Q: What does r²SCAN give for LuCuO$_{3}$ (Pnma) (at a temperature of 300 K)?
A: The median speed (heat carriers along the worst direction) is 1.9 km/s and the median lifetime (heat carriers along the worst direction) is 15 ps.

Q: What does r²SCAN give for Sc$_{2}$AlN$_{3}$ (P6$_{3}$/mmc)?
A: The density is 3.58 g/cm³, the energy above competing phases is 239 meV/atom and the cohesive energy is 6.09 eV/atom.

Q: What does r2SCAN shifted to the HSE06 gap give for CsMgZn$_{3}$As$_{2}$P (Pmm2)?
A: The refractive index at long wavelengths is 2.94, the electronic permittivity is 8.62, the refractive index at 589 nm is 3.36, the birefringence at long wavelengths is 0.108, the birefringence at 589 nm is 0.229 and the onset of direct absorption at 1 per μm is 1.99 eV.

Task: estimate the r²SCAN result for the (110) surface of Ca5Ag2Ga (I4/mcm) (ending in half a plane of Ca4Ag2 over Ag).
Answer: tensile surface stress averaged over directions 0.5 N/m